Simulation summary

FK2O10ScSi4 (I4/m, no. 87)
functional: r²SCAN
mean atoms-in-molecules (AIM) charge on K: 0.88 e
mean atoms-in-molecules (AIM) charge on Sc: 2.23 e
mean atoms-in-molecules (AIM) charge on Si: 3.34 e
mean atoms-in-molecules (AIM) charge on O: -1.66 e
mean atoms-in-molecules (AIM) charge on F: -0.80 e

Pd2Si2Yb (I4/mmm, no. 139)
functional: r²SCAN
net spin moment with SOC: 0.11 μB per formula unit

AuTa8 (I4/mmm, no. 139)
functional: r²SCAN
shear modulus: 76.7 GPa
E: 205 GPa
Poisson's ratio: 0.34
crystallographic density Dx: 17 g/cc
bulk modulus (K): 208 GPa
universal anisotropy index A^U: 0.16

BaGa2Te4 (Cccm, no. 66), conduction electrons
functional: r2SCAN with spin–orbit coupling
remark: The undoped crystal's own electrons and holes change the coefficient by 10 μV/K or more up to 10¹⁸ per cm³ at 900 K, and the second set's often at heavier doping and lower temperature too. Those values hang on the gap, and on giving electrons and holes the same relaxation time. r2SCAN usually makes a gap too narrow. HSE06 gives these bands a gap of 0.95 eV
S at carrier concentration 1e+18 cm⁻³ and T = 600 K: -405 uV/K
S at carrier concentration 1e+19 cm⁻³ and T = 600 K: -218 uV/K
S at carrier concentration 1e+20 cm⁻³ and T = 600 K: -76 uV/K

ScAgGa2 (P4/mmm)
functional: r²SCAN
mean Bader atomic volume of scandium: 11.3 Å³
mean Bader atomic volume of silver: 20.6 Å³
mean Bader atomic volume of gallium: 19.1 Å³

Ag4LaMg (F-43m, no. 216)
functional: r²SCAN
optical absorption per unit volume of a small spherical particle in water between 400 and 700 nm: 25 μm²/μm³
optical absorption per unit volume of a small spherical particle in water between 700 and 1350 nm: 4.5 μm²/μm³

Zr3NiIr2Zn2Ga (Amm2)
functional: r²SCAN
bare Drude plasma energy: 3.38 eV
minimum unscreened plasma energy over polarizations: 2.55 eV
lowest plasmon energy: 15.45 eV
αs (opaque sample): 42 %
visible light transmittance of a 10 nm film: 19 %
bandwidth of hyperbolic dispersion: 0.00 eV

rutile F2Mg, interstitial Cu
functional: r2SCAN with HSE06 band edges
remark: further charges may be stable
trap depth Ec − Et (2+/3+): 9.28 eV
trap level Et − Ev (1+/2+): 3.30 eV
trap depth Ec − Et (1+/2+): 6.17 eV

SrMoNO2 (P4/mmm)
functional: WC
density of states within about 0.2 eV of the Fermi energy: 0.223 states/eV per atom

Ag8CaCu4 (I4/mmm, no. 139)
functional: r²SCAN
CIE 1976 lightness: 89
CIELAB red-green coordinate a*: 2
yellowness (b*): 15
chroma C*: 15

CsF7W (Pa-3, no. 205)
functional: r²SCAN
average phonon frequency of the Cs atoms: 59 cm-1
average phonon frequency of the W atoms: 202 cm-1
average phonon frequency of the F atoms: 339 cm-1

ordered SnS0.5Te0.5 (Pmc21, no. 26)
functional: HSE
atomic volume: 30 Å³/atom

Ag3Cs3Sb2 (R-3m, no. 166)
functional: LDA
formation energy per atom: -0.3 eV atom⁻¹

PtRh3 (Pm-3m, no. 221)
functional: r²SCAN
Drude plasma frequency: 9.29 eV
root mean square (RMS) electron velocity on the Fermi surface: 5.72 ×10⁵ m/s
product of resistivity and mean free path: 3.42 ×10⁻¹⁶ Ω m²

ScUSe4 (P2/m)
functional: r2SCAN+rVV10 shifted to the HSE06 gap
n∞: 2.78
ion-clamped dielectric constant: 7.71
n at 589 nm: 3.38
long-wavelength Δn: 0.476
birefringence value (Δn) at λ = 589 nm: 1.038
direct absorption onset at α = 1 μm⁻¹: 2.07 eV

Fe2RhBr8 (Cm)
functional: r2SCAN+U+rVV10
electron band mass: 29.00 mₑ

Co4NiPt3 (Immm, no. 71)
functional: r²SCAN
principal EFG component Vzz at the Ni site: 0.94 ×10²¹ V/m²
Ni NQCC (absolute value): 3.68 MHz
highest Ni NQR frequency: 1.93 MHz

Ca2O8Si3 (P21/c, no. 14)
functional: r²SCAN
self-trapping energy EST for electrons: 0.59 eV
energy of the self-trapped electron level below the conduction band edge: 3.65 eV

InBF4 (I-42m)
functional: GGA-PBEsol
bulk modulus B: 18 GPa

Fm-3m Cu(100) on P63/mmc NiSb(10-10)
functional: r2SCAN+rVV10
work of separation: 1.93 J m⁻²
minimum interfacial distance: 2.49 angstrom
Φ(film) − Φ(substrate): -0.178 eV

B4C (Cm, no. 8)
functional: r²SCAN
computed Eg (direct): 3.48 eV
measured: B4C (rhombohedral, R-3m): band gap = 2.1 eV (298 K, listed as direct)

ZrCuSiAs-type AsLaOZn, O-on-As antisite defect
functional: HSE
trap level Et − Ev (1-/1+): 0.89 eV
trap depth Ec − Et (1-/1+): 0.42 eV

CsNpO6W (Imma, no. 74)
functional: r²SCAN
hole effective mass along the c axis: 1.3 mₑ
mh* along b: 2.5 mₑ
effective hole mass parallel to a: 3.9 mₑ

TiNbMn2 (P4/mmm)
functional: r²SCAN
ε2 at 0.5 eV excluding the intraband (Drude) term: 35
ε2 at 0.75 eV excluding the intraband (Drude) term: 28
ε2 at 1 eV excluding the intraband (Drude) term: 16
ε2 at 1.25 eV excluding the intraband (Drude) term: 19
ε2 at 1.5 eV excluding the intraband (Drude) term: 21
ε2 at 2 eV excluding the intraband (Drude) term: 29

MnNiTa (Imma, no. 74)
functional: r²SCAN
principal EFG component Vzz at the Ta site: -5.36 ×10²¹ V/m²
electric field gradient asymmetry η at the tantalum nucleus: 0.68
Ta NQCC (absolute value): 411 MHz
highest Ta NQR frequency: 83.7 MHz
principal EFG component Vzz at the Mn site: -1.71 ×10²¹ V/m²
electric field gradient asymmetry η at the manganese nucleus: 0.66

As2InKSr (C2/m, no. 12)
functional: r2SCAN+rVV10
formation energy per atom: -0.8 eV atom⁻¹

AlSiO3, (10-10) film, about 8 Å thick (on the ordered crystal's own axes)
functional: GGA-PBEsol
IP: 5.9 eV

Ag3OsBr2Cl6 (C2/m)
functional: r2SCAN+rVV10
per-atom electron population of the occupied Ag(4d) states: 9.8
Ag 4d-band center vs. VBM (occupied states): -2.75 eV
per-atom electron population of the occupied Os(5d) states: 6.0
Os 5d-band center vs. VBM (occupied states): -4.03 eV
per-atom electron population of the occupied Br(4p) states: 5.5
Br 4p-band center vs. VBM (occupied states): -2.56 eV

La2Au6Ge3 (P-62m)
functional: r²SCAN
bandwidth of hyperbolic dispersion: 0.00 eV
average interband ε₂ between 800 and 2500 nm: 41

strontianite (CO3Sr), substitutional S impurity at the O site, 4c site (0.1, 0.25, 0.59), most favorable growth conditions for this defect
functional: r2SCAN with HSE06 band edges
remark: further charges may be stable
charge-state 0 formation energy (EF at the VB maximum): 1.11 eV

C3Mn4Ti2Zn3 (C2/c, no. 15)
functional: r²SCAN
formation energy per atom: -0.3 eV atom⁻¹

wurtzite-stannite Ag2HgS4Sn
functional: r²SCAN
cell parameter a: 8.067 angstrom
unit cell dimension b: 7.221 angstrom
lattice parameter c: 6.795 angstrom